Simulation summary

- chalcopyrite InAgTe2: r2SCAN D_calc 5.82 g/cm³, decomposition energy ΔE_d (compound minus competing phases) -37 meV per atom, cohesive energy E_c 2.83 eV/atom [measured: density = 6.08 g/cm³ (chalcopyrite), cohesive energy = 2.68 eV per atom (mass spectrometry)]
- scandium chromium oxide ScCrO3 (space group No. 62): r2SCAN+rVV10 D_calc 4.89 g/cm³, decomposition energy ΔE_d (compound minus competing phases) 11 meV per atom, cohesive energy E_c 6.49 eV/atom
- Mg2O3H3Cl (space group No. 6): r2SCAN+rVV10 D_calc 2.53 g/cm³, decomposition energy ΔE_d (compound minus competing phases) 58 meV per atom, cohesive energy E_c 4.22 eV/atom
- MnFe3Ir3Pd (space group C2/m): r2SCAN D_calc 13.72 g/cm³, cohesive energy E_c 5.55 eV/atom, Fermi-level density of states 0.338 per eV per atom
- FeO(SO4) (space group C2/c): r2SCAN D_calc 3.45 g/cm³, cohesive energy E_c 4.45 eV/atom
- sperrylite (PtAs2): PBEsol D_calc 10.71 g/cm³ [measured: density = 10.58 g/cm³ (sperrylite, 298 K)]
- NbSiO4 (space group No. 141): r2SCAN+rVV10 D_calc 4.83 g/cm³, decomposition energy ΔE_d (compound minus competing phases) 87 meV per atom, cohesive energy E_c 6.69 eV/atom
- BiBrCl2 (space group Pnma): r2SCAN+D4 D_calc 5.21 g/cm³, decomposition energy ΔE_d (compound minus competing phases) 21 meV per atom
- lutetium palladium silicide LuPd2Si (space group No. 62): PBE D_calc 10.02 g/cm³, decomposition energy ΔE_d (compound minus competing phases) -54 meV per atom, cohesive energy E_c 5.00 eV/atom, Fermi-level density of states 0.34 per eV per atom
- Pd3Ga5Si (space group Imm2): r2SCAN D_calc 7.57 g/cm³, decomposition energy ΔE_d (compound minus competing phases) 50 meV per atom, cohesive energy E_c 3.86 eV/atom, Fermi-level density of states 0.31 per eV per atom
- Ag3Sb (space group Pmm2): PBE D_calc 9.17 g/cm³, decomposition energy ΔE_d (compound minus competing phases) 76 meV per atom, cohesive energy E_c 2.49 eV/atom, Fermi-level density of states 0.30 per eV per atom [measured: density = 9.74 g/cm³ (dyscrasite)]
- KBH4 (space group F-43m): r2SCAN+rVV10 D_calc 1.10 g/cm³, decomposition energy ΔE_d (compound minus competing phases) 28 meV per atom, cohesive energy E_c 3.19 eV/atom [measured: density = 1.178 g/cm³ (cubic)]
- titanium aluminum boride Ti2AlB2 (space group No. 187): r2SCAN D_calc 3.99 g/cm³, decomposition energy ΔE_d (compound minus competing phases) 17 meV per atom, cohesive energy E_c 5.90 eV/atom, Fermi-level density of states 0.30 per eV per atom
- Si3H3OBr7·H2O (space group P1): r2SCAN+D4 D_calc 2.71 g/cm³, decomposition energy ΔE_d (compound minus competing phases) 132 meV per atom
- TaAl2 intermetallic (space group No. 139): PBEsol D_calc 7.950 g/cm³, mean NN distance 2.785 angstrom, a-axis length 2.785 angstrom, lattice parameter c 12.65 angstrom, mean distance between the tantalum site and the 12 closest atoms 2.840 angstrom
- lithium scandium antimonide Li3ScSb2 (space group No. 164): r2SCAN D_calc 4.33 g/cm³, decomposition energy ΔE_d (compound minus competing phases) 11 meV per atom, cohesive energy E_c 3.16 eV/atom, Fermi-level density of states 0.06 per eV per atom